First-principles data

| Compound | Case | Theory | Total magnetization for charge state q = 0 [μ_B] |
|---|---|---|---|
| beta-silicon carbide | N substitutional on C paired with a B substitutional on Si | DFT-HSE06 | 0 |